At the PBEsol level, orthorhombic Ge1 Pt2 Si1 (No. 51) shows a volume of the conventional unit cell (8 atoms) of 120.3 Å³.

At the r2SCAN+rVV10 level, TlAs (P21/c) shows a volume of the conventional unit cell (Z = 8) of 445.3 Å³.

According to PBE+U, monoclinic barium nickel iron fluoride (BaNiFeF7) (No. 5) has a volume of the conventional unit cell (Z = 4) of 545.6 Å³.

According to MACE-MPA-0 (machine-learned potential), orthorhombic TaNi3 has a volume of the conventional unit cell (8 atoms) of 98.92 Å³.

According to r2SCAN, orthorhombic Cl1 I1 Zn1 (No. 33) has a volume of the conventional unit cell of 404.6 Å³ and a number of atoms in the cell of 12.

At the r2SCAN level, tetragonal F5 O1 Rb2 Ta1 (No. 107) shows a volume of the conventional unit cell of 340.0 Å³ and a number of atoms in the cell of 18.

At the r2SCAN+SOC level, MgRuIrSn (F-43m) shows a volume of the conventional unit cell (16 atoms) of 248.6 Å³.

According to HISS, trigonal Ir-Cu-Ag compound IrCu4Ag (No. 156) has a volume of the conventional unit cell (Z = 1) of 80.14 Å³ and a volume per atom of 13.36 Å³.

According to PET-OMat-S (machine-learned potential), rhombohedral Ta-Ir-Co compound Ta2IrCo3 (No. 166) has a volume of the conventional unit cell (hexagonal axes, Z = 3) of 243.3 Å³.

At the HSE06 level, monoclinic calcium holmium tantalum oxide (Ca2HoTaO6) (No. 14) shows a volume of the conventional unit cell of 259.8 Å³ and a number of formula units Z of 2.

At the r2SCAN+rVV10 level, monoclinic Cl2 O6 Te2 Zn3 (No. 12) shows a volume of the conventional unit cell (26 atoms) of 441.2 Å³.

According to r2SCAN, orthorhombic O7 Sb2 Sr2 (No. 74) has a volume of the conventional unit cell of 600.2 Å³, a number of formula units Z of 4 and a volume per atom of 13.64 Å³.

According to r2SCAN, monoclinic Fe-Rh-Ir compound Fe2Rh3Ir5 (No. 12) has a volume of the conventional unit cell of 274.8 Å³ and a number of formula units Z of 2.

According to r2SCAN, Ba2CuO3 (Immm) has a volume of the conventional unit cell of 204.3 Å³, a number of atoms in the cell of 12 and a volume per atom of 17.02 Å³.

According to r2SCAN+rVV10, Co(SCN)2 (C2/m) has a volume of the conventional unit cell (Z = 2) of 209.6 Å³.

According to PW91, cubic perovskite AgTaO3 has a volume of the conventional unit cell of 63.13 Å³ and a number of atoms in the cell of 5.